First-principles data

[PET-OMat-S+D3(BJ) (machine-learned potential)] In2Ga4AlSb7 (space group Imm2, No. 44): unit cell volume = 855.4 Å³, number of atoms in the cell = 28
[PET-OMat-S+D3(BJ) (machine-learned potential)] Ta2Cr2O11 (space group R-3m, No. 166): unit cell volume (hexagonal axes, 45 atoms) = 662.6 Å³, volume per atom = 14.72 Å³
[MACE-MPA-0 (machine-learned potential)] TiCrAlC (space group P-3m1, No. 164): unit cell volume (8 atoms) = 99.49 Å³
[r²SCAN] TiOSe (space group P213): unit cell volume (Z = 4) = 171.2 Å³